DFT results

Within DFT-r2SCAN, cubic Ti3MoN4 (Pm-3m) is found to have a Mo–N nearest-neighbor distance of 2.13 angstrom and a Ti–N nearest-neighbor distance of 2.13 angstrom.
Within DFT-r2SCAN, tetragonal Hf3Ni12Zn (P4/mmm) is found to have a d_NN(Ni–Ni) of 2.48 angstrom, a Ni–Zn nearest-neighbor distance of 2.48 angstrom and a Hf–Ni nearest-neighbor distance of 2.59 angstrom.
Within DFT-r2SCAN, Mg2Ni6C (Fm-3m) is found to have a Ni–C nearest-neighbor distance of 1.88 angstrom and a Mg–Ni nearest-neighbor distance of 2.59 angstrom.
Na3LuI6 (C2) was studied in r2SCAN+rVV10, where its Lu–I nearest-neighbor distance equals 2.98 angstrom and its Na–I nearest-neighbor distance equals 3.14 angstrom.
Rb2ReH9 (P-62m) was studied in DFT-r2SCAN, where its Re–H nearest-neighbor distance equals 1.67 angstrom and its Rb–H nearest-neighbor distance equals 2.81 angstrom.
hexagonal Y2NbB6 (P6/mmm) was studied in DFT-r2SCAN, where its d_NN(B–B) equals 1.78 angstrom, its Nb–B nearest-neighbor distance equals 2.55 angstrom and its Y–B nearest-neighbor distance equals 2.64 angstrom.
Within r2SCAN+rVV10, Tl2ScP2S7 (C2) is found to have a P–S nearest-neighbor distance of 1.99 angstrom, a Sc–S nearest-neighbor distance of 2.62 angstrom and a Tl–S nearest-neighbor distance of 3.03 angstrom.
trigonal Sr3Au4In2Ga2 (P-3m1) was studied in DFT-r2SCAN, where its Au–Ga nearest-neighbor distance equals 2.67 angstrom, its Au–In nearest-neighbor distance equals 2.78 angstrom and its Sr–Au nearest-neighbor distance equals 3.22 angstrom.
Within DFT-r2SCAN, triclinic Bi6Ti3RuO18 (P1) is found to have a Ti–O nearest-neighbor distance of 1.74 angstrom, a Ru–O nearest-neighbor distance of 1.84 angstrom and a Bi–O nearest-neighbor distance of 2.19 angstrom.
Within r2SCAN+rVV10, Cs3NbBr7 (Cm) is found to have a Nb–Br nearest-neighbor distance of 2.56 angstrom and a Cs–Br nearest-neighbor distance of 3.53 angstrom.
Within DFT-r2SCAN, tetragonal ordered BaMgSn0.5Si0.5 (P4mm) is found to have a Mg–Si nearest-neighbor distance of 2.86 angstrom, a Mg–Sn nearest-neighbor distance of 2.97 angstrom, a Ba–Mg nearest-neighbor distance of 3.53 angstrom and a Ba–Sn nearest-neighbor distance of 3.55 angstrom.
triclinic C20H16Cd2N10O16 (P-1) was studied in r2SCAN+rVV10, where its Cd–O nearest-neighbor distance equals 2.28 angstrom.
monoclinic Ba6SeS3Cl2 (C2/m) was studied in r2SCAN+rVV10, where its Ba–S nearest-neighbor distance equals 3.12 angstrom, its Ba–Se nearest-neighbor distance equals 3.23 angstrom and its Ba–Cl nearest-neighbor distance equals 3.26 angstrom.
Within DFT-r2SCAN, tetragonal Y3MgAl2 (P4/mmm) is found to have an Y–Al nearest-neighbor distance of 3.12 angstrom and an Y–Mg nearest-neighbor distance of 3.25 angstrom.
Within r2SCAN+U, monoclinic KFe2(PO4)2 (P2_1/c) is found to have a P–O nearest-neighbor distance of 1.52 angstrom, a Fe–O nearest-neighbor distance of 1.95 angstrom and a K–O nearest-neighbor distance of 2.80 angstrom.
Within DFT-r2SCAN, tetragonal ScRhCu2 (I4/mmm) is found to have a d_NN(Cu–Cu) of 2.60 angstrom and a Sc–Rh nearest-neighbor distance of 2.60 angstrom.